Simulation summary

AlIn2NP2 (space group Pm, No. 6) was studied in r2SCAN meta-GGA, where its volume of the conventional unit cell (12 atoms) equals 237.6 Å³. Ag3VO4 (space group P-43m) was studied in r2SCAN meta-GGA, where its volume of the conventional unit cell equals 121.7 Å³ and its number of formula units Z equals 1. Sc3Ti2C5 (scandium titanium carbide) (space group R-3m, No. 166) was studied in r2SCAN meta-GGA, where its volume of the conventional unit cell (hexagonal axes, Z = 3) equals 352.5 Å³. La2AsSb (space group Imma, No. 74) was studied in PET-OMAD-S (machine-learned potential), where its volume of the conventional unit cell equals 1009 Å³, its number of formula units Z equals 8 and its volume per atom equals 31.53 Å³. Within r²SCAN+rVV10, intermetallic MgZrRhTl (space group F-43m, No. 216) is found to have a volume of the conventional unit cell of 288.8 Å³ and a number of formula units Z of 4. Within r²SCAN+rVV10, C5H5BBrNO2 (space group P21/c, No. 14) is found to have a volume of the conventional unit cell (Z = 4) of 660.0 Å³ and a volume per atom of 11.00 Å³. Ru3Al2Si (ruthenium aluminum silicide) (space group Cmmm, No. 65) was studied in SCAN+rVV10, where its volume of the conventional unit cell equals 151.7 Å³ and its number of atoms in the cell equals 12. Within r2SCAN meta-GGA, intermetallic Ti3InGa2 (space group P4/mmm, No. 123) is found to have a volume of the conventional unit cell of 99.67 Å³ and a number of formula units Z of 1. ScTiTaO6 (scandium titanium tantalum oxide) (space group P42nm, No. 102) was studied in r2SCAN meta-GGA, where its volume of the conventional unit cell (Z = 2) equals 205.3 Å³ and its volume per atom equals 11.40 Å³. CaSb2S3O (space group Cm) was studied in HSE06 hybrid DFT, where its volume of the conventional unit cell equals 355.4 Å³ and its number of atoms in the cell equals 14. YNi6Sn4Ge2 (space group P6/mmm) was studied in GGA-PBE, where its volume of the conventional unit cell (13 atoms) equals 207.0 Å³. Ba3Mg2Sb2Te2 (space group R-3m, No. 166) was studied in r²SCAN+rVV10, where its volume of the conventional unit cell (hexagonal axes, Z = 3) equals 997.7 Å³ and its volume per atom equals 36.95 Å³. I (space group Cmce) was studied in GGA-PBE, where its volume of the conventional unit cell (8 atoms) equals 412.2 Å³. Within WC, TaTiSi2 (tantalum titanium silicide) (space group Cmmm, No. 65) is found to have a volume of the conventional unit cell of 119.9 Å³ and a number of formula units Z of 2. TiRu2Si (titanium ruthenium silicide) (space group Fm-3m, No. 225) was studied in GGA-PBEsol, where its volume of the conventional unit cell equals 209.3 Å³ and its number of atoms in the cell equals 16. intermetallic Ba3Sn5 (space group Cmcm, No. 63) was studied in PBEsol+D3, where its volume of the conventional unit cell (32 atoms) equals 1058 Å³ and its volume per atom equals 33.07 Å³. Y(CO3)2 (space group I-42d, No. 122) was studied in r2SCAN meta-GGA, where its volume of the conventional unit cell equals 415.4 Å³, its number of atoms in the cell equals 36 and its volume per atom equals 11.54 Å³. AgCrP2Se6 (space group C2) was studied in r²SCAN+rVV10, where its volume of the conventional unit cell equals 466.6 Å³ and its number of atoms in the cell equals 20. Sn2Ge2SeTe3 (space group Cm) was studied in GGA-PBE, where its volume of the conventional unit cell (16 atoms) equals 472.3 Å³ and its volume per atom equals 29.52 Å³. LiLaTa2O6 (lithium lanthanum tantalum oxide) (space group P4/mmm, No. 123) was studied in SevenNet-l3i5 (machine-learned potential), where its volume of the conventional unit cell (Z = 1) equals 131.5 Å³. YAgSSe (space group P21, No. 4) was studied in DFT-LDA, where its volume of the conventional unit cell equals 172.9 Å³, its number of atoms in the cell equals 8 and its volume per atom equals 21.61 Å³. PtSi (platinum silicide) (space group P213, No. 198) was studied in r2SCAN meta-GGA, where its volume of the conventional unit cell (8 atoms) equals 120.0 Å³ and its volume per atom equals 15.00 Å³. NaBiZr2O6 (sodium bismuth zirconium oxide) (space group C2/m, No. 12) was studied in SevenNet-l3i5 (machine-learned potential), where its volume of the conventional unit cell (20 atoms) equals 342.5 Å³. Within r2SCAN meta-GGA, intermetallic LuZnAl (space group P-6m2, No. 187) is found to have a volume of the conventional unit cell of 115.3 Å³ and a number of atoms in the cell of 6. Within r²SCAN+rVV10, KAg2SbS4 (space group I-42m, No. 121) is found to have a volume of the conventional unit cell of 393.4 Å³ and a number of atoms in the cell of 16. Within GGA-PBEsol, intermetallic CoPt (space group P-1, No. 2) is found to have a volume of the conventional unit cell (4 atoms) of 51.78 Å³ and a volume per atom of 12.95 Å³. intermetallic TaNb2W4Al (space group P4/mmm, No. 123) was studied in MACE-MPA-0 (machine-learned potential), where its volume of the conventional unit cell equals 133.6 Å³ and its number of atoms in the cell equals 8. ordered GeS0.5Te0.5 (space group P21/m, No. 11) was studied in r2SCAN meta-GGA, where its volume of the conventional unit cell (8 atoms) equals 201.3 Å³ and its volume per atom equals 25.16 Å³. Within r²SCAN+rVV10, RbCu4S3 (rubidium copper sulfide) (space group Cmcm, No. 63) is found to have a volume of the conventional unit cell of 605.8 Å³ and a number of formula units Z of 4. Cs2MgNp2S6 (cesium magnesium neptunium sulfide) (space group C2/m, No. 12) was studied in r²SCAN+rVV10, where its volume of the conventional unit cell (22 atoms) equals 664.0 Å³. Within r²SCAN+rVV10, AgPbI3 (silver lead iodide) (space group P21/m, No. 11) is found to have a volume of the conventional unit cell of 379.7 Å³, a number of formula units Z of 2 and a volume per atom of 37.97 Å³. intermetallic FeAl5Cd (space group Ama2, No. 40) was studied in GGA-PBEsol, where its volume of the conventional unit cell equals 437.2 Å³ and its number of formula units Z equals 4.